Calculated properties

CdIn2CaCl6 (space group R3)
functional: r2SCAN meta-GGA
cell volume (hexagonal axes): 865.0 Å³
number of atoms in the cell: 30
volume per atom: 28.83 Å³

PbTi2SnO6 (space group R3m)
functional: B1WC
cell volume (hexagonal axes): 365.2 Å³
number of atoms in the cell: 30
volume per atom: 12.17 Å³

Zn2Au8ScHf (space group P-1)
functional: PET-OMat-S (machine-learned potential)
cell volume (Z = 1): 214.6 Å³

AgYSe2 (space group P-3m1)
functional: r2SCAN+rVV10
cell volume: 94.76 Å³
number of atoms in the cell: 4
volume per atom: 23.69 Å³

NiIrW2 (space group P4/mmm)
functional: HSE06 hybrid DFT
cell volume: 55.70 Å³
number of atoms in the cell: 4

GdO2 (space group P42/mnm)
functional: SevenNet-l3i5 (machine-learned potential)
cell volume: 98.18 Å³
number of atoms in the cell: 6

Al4Si2SeS (space group I-42m)
functional: r2SCAN meta-GGA
cell volume: 360.5 Å³
number of atoms in the cell: 16

SrAgNiF6 (space group P-31c)
functional: PBE+U
cell volume: 281.3 Å³
number of formula units Z: 2

Ti2TaCu3 (space group Pmmm)
functional: HSE06 hybrid DFT
remark: doubtful: it relaxed to a cell whose proportions differ from the given one's by over 8%
cell volume: 87.28 Å³
number of formula units Z: 1

Ge3Te (space group P4/mmm)
functional: MACE-MPA-0 (machine-learned potential)
cell volume: 93.94 Å³
number of atoms in the cell: 4

CdBH5 (space group C2/c)
functional: r2SCAN meta-GGA
cell volume: 281.6 Å³
number of atoms in the cell: 28
volume per atom: 10.06 Å³

Sn6Fe6Sc (space group P6/mmm)
functional: r2SCAN meta-GGA
cell volume: 222.3 Å³
number of atoms in the cell: 13

NaCd2AlO4 (space group I-42m)
functional: r2SCAN meta-GGA
cell volume (16 atoms): 225.0 Å³
volume per atom: 14.06 Å³

GaTlSSe (space group P63mc)
functional: HSE06+D3(BJ)
cell volume (Z = 2): 195.3 Å³

Cd2Ca (space group Imma)
functional: r2SCAN meta-GGA
cell volume: 312.2 Å³
number of formula units Z: 4
volume per atom: 26.02 Å³

Ba2CaS3 (space group P-3m1)
functional: mBEEF
cell volume: 180.0 Å³
number of atoms in the cell: 6